PbSn(BO3)2 (P-31c)
functional: r2SCAN
magnetic moment per formula unit: 0.00 μB

tetragonal AuLi2PS4 (I-4, No. 82)
functional: r2SCAN
magnetic moment per formula unit: 0.00 μB

1:2 ordered perovskite Nb2CoBa3O9
functional: r2SCAN
magnetic moment per formula unit: 0.00 μB

orthorhombic Ag2S (Cmcm, No. 63)
functional: r²SCAN+rVV10
magnetic moment per formula unit: 0.00 μB

orthorhombic Ta3Ti2B6 (Amm2, No. 38)
functional: r2SCAN
magnetic moment per formula unit: 0.00 μB

NiAcF6 (C2/m)
functional: r²SCAN+U
remark: the magnetic order is undecided
magnetic moment per formula unit: 1.00 μB

orthorhombic HgAuAs (Imma, No. 74)
functional: r²SCAN+rVV10
magnetic moment per formula unit: 0.00 μB

orthorhombic Ru2ThLa (Pmmn, No. 59)
functional: r2SCAN
magnetic moment per formula unit: 0.00 μB

orthorhombic V2MnO5 (Cmcm, No. 63)
functional: r²SCAN+U
magnetic moment per formula unit: 0.00 μB

orthorhombic CuNa3O2 (Ibam, No. 72)
functional: r2SCAN
magnetic moment per formula unit: 0.00 μB

Ca2MnPuO6 (R-3)
functional: r²SCAN+U
magnetic moment per formula unit: 7.0 μB

trigonal Nb2TiC3 (P-3m1, No. 164)
functional: r²SCAN+rVV10
magnetic moment per formula unit: 0.00 μB

orthorhombic Mn5GeSi2 (Cmcm, No. 63)
functional: r2SCAN
magnetic moment per formula unit: 14.3 μB

Co2ZrSe3 (P21/m)
functional: r²SCAN+rVV10
magnetic moment per formula unit: 0.00 μB

monoclinic Sc17CO6N10 (C2/m, No. 12)
functional: r2SCAN
magnetic moment per formula unit: 0.00 μB

rhombohedral CrNiF6 (R-3, No. 148)
functional: HSE06
magnetic moment per formula unit: 0.00 μB